crystal	symmetry	method	average volume per atom [Å³ per atom]
Ta2V4Ge3N3	C2/c	r2SCAN	12.4
CsPu2O6	P-1	r²SCAN+U	19.4